Calculated properties

compound; symmetry; system; theory; remark; result
Zn2Cu3Ge; R-3m; -; PET-OMat-S (machine-learned potential); -; "elastic constant C44 40.63 GPa; Poisson's ratio (Hill average) 0.333; longitudinal speed of sound in a polycrystal 4.495 km/s; transverse speed of sound in a polycrystal 2.250 km/s; elastic Debye temperature 312.7 K"
Ge-doped ZnO glass (20 cation % Ge); -; -; r2SCAN+rVV10; a learned potential made the glass; "electronic dielectric constant 3.85; static dielectric constant 11.2"
PbHgS2; P-3m1; -; r2SCAN; -; volume 24.1 Å³ per atom
F-43m CdS(100) on Pm-3m KMnF3(100); -; -; r2SCAN+rVV10 with HSE06 band edges; -; "valence offset (film less substrate) 0.268 eV; conduction offset (film less substrate) -2.70 eV"
CsLi2Cl2F; Cmcm; -; r2SCAN+rVV10; -; computed band gap 6.00 eV
MgGa2SiAs4; Aem2; -; LC-ωPBE; -; computed band gap 5.62 eV
Fe7Ir; I4/mmm; -; HSE06; -; computed band gap 0.00 eV
Pt2Cu3Au3; P2/m; ordered, space group P2/m, 67% unlike pairs; LDA; -; density of states within about 0.2 eV of the Fermi level 0.350 states/eV per atom
Mo(PO4)F; C2/m; T/K = 300; r2SCAN+U; -; "lattice thermal conductivity 5.1 W/(m K); isotopically pure lattice thermal conductivity 5.1 W/(m K); lattice thermal conductivity in 100 nm grains 4.2 W/(m K); lattice thermal diffusivity 2.4 mm²/s; isochoric heat capacity 2.15 MJ/(m³ K); heat capacity weighted anharmonic linewidth percent of frequency 2.4"
YNb6Sn6; P6/mmm; (0001) surface, ending in Sn over 3 Nb; r2SCAN; -; work function 4.85 eV
RhIrCuGe; F-43m; -; r2SCAN; metallic, and in good metals electrons carry most of the heat; "bulk over shear modulus 3.01; longitudinal sound speed 5.10 km/s; transverse sound speed 2.45 km/s; mean sound speed 2.75 km/s; Debye temperature 347 K; minimum lattice thermal conductivity 1.0 W/(m K)"
ZnInGeAs3; Cm; In antisite on the Zn site (In_Zn), growth conditions most conducive to defect formation; r2SCAN+rVV10 with HSE06 band edges; further charges may be stable; "formation energy with Fermi level at valence band top (charge +1) -0.09 eV; formation energy with Fermi level at valence band top (charge 0) 0.21 eV"
Ca2Au4AgSn3; P-4m2; -; PBEsol+SOC; -; density of states within about 0.2 eV of the Fermi level 0.443 states/eV per atom
Cu2Al2TeSe3; C2; (110) face, top layer Cu, then Se, from the bulk band edges; r2SCAN; -; surface ionization energy 5.09 eV
Mn3Cr4CmO12; Im-3; -; r2SCAN+U; -; volume 10.1 Å³ per atom
HfTiRu2; P4/mmm; -; r2SCAN; -; "nearest neighbours (Ti–Ru) 2.69 Å; nearest neighbours (Hf–Ru) 2.77 Å"
Ti10Si7; P-31m; -; r2SCAN; -; "shear modulus 97.8 GPa; Young's modulus 240 GPa; Poisson ratio 0.23; density 4.35 g/cm³; hydrostatic bulk modulus 147 GPa; universal anisotropy index 0.24"
rock-salt ZnSe; -; electron transport; r2SCAN with spin–orbit coupling; The undoped crystal's own electrons and holes change the coefficient by 10 μV/K or more up to 10²⁰ per cm³ at 300 K, up to 10²⁰ at 600 K and up to 10²¹ at 900 K, and the second set's often at heavier doping and lower temperature too. Those values, of which some even have their sign reversed, hang on the overlap, and on giving electrons and holes the same relaxation time. r2SCAN can close a real gap. HSE06 gives these bands no gap; "Seebeck coefficient at 900 K (doping 1e+18 per cm³) 46 μV/K; Seebeck coefficient at 900 K (doping 1e+19 per cm³) 45 μV/K; Seebeck coefficient at 900 K (doping 1e+20 per cm³) 41 μV/K; Seebeck coefficient at 900 K (doping 1e+21 per cm³) -16 μV/K"
Fe5RhIr6; Cmmm; -; r2SCAN; -; field gradient's asymmetry (Rh) 0.99
SrAg6F8; R-3; -3% axial strain in the [1-100] direction; PBEsol; -; lowest optical phonon at the zone centre (negative if imaginary) 35.87 cm⁻¹
ZnGa6SiN8; P-42m; -; PBEsol; doubtful; hole mass (harmonic mean over directions) 0.503 m_e
K3LiU2S6; C2/m; -; r2SCAN+rVV10; -; site moments (U) 1.93 μB
Ag2In5Al; I4/mmm; -; PBEsol; -; lowest optical phonon at the zone centre (negative if imaginary) -44.97 cm⁻¹
CdInPS; R3m; (01-15) surface; r2SCAN+rVV10; may be polar; surface energy 0.95 J/m²